Simulation summary

Task: estimate the r2SCAN+D4 result for AsSbZn (space group No. 156).
Answer: volume of the unit cell 63.70 Å³ and number of formula units Z 1

Q: What does r2SCAN meta-GGA give for AlCr(BO3)2 (space group C2/m)?
A: The volume of the unit cell (20 atoms) is 173.2 Å³.

Q: What does r2SCAN meta-GGA give for Ta4WCN4 (space group C2)?
A: The cell volume V is 214.4 Å³ and the number of formula units Z is 2.

Task: estimate the r2SCAN meta-GGA result for Y3Ge (space group Cmcm).
Answer: volume of the conventional unit cell 457.8 Å³ and number of atoms in the cell 16